When SiTe2 [P63mc] is calculated with r2SCAN+D4, the cell volume (6 atoms) is 168.1 Å³.